{"compound": "AuBeLiZr", "space_group": "F-43m", "method": "AM05+SOC", "cell volume [Å³]": 239.3, "number of atoms in the cell": 16}
{"compound": "Au2Ga2Se3S", "space_group": "Cm", "method": "PBEsol", "cell volume [Å³]": 402.0, "number of atoms in the cell": 16}
{"compound": "AcAu2Cd4", "space_group": "P42/mnm", "method": "r2SCAN", "cell volume (14 atoms) [Å³]": 326.9, "volume per atom [Å³]": 23.35}
{"compound": "Mg3O4Zn", "space_group": "P-43m", "method": "PET-MAD-S 1.6 (machine-learned potential)", "cell volume (8 atoms) [Å³]": 94.62}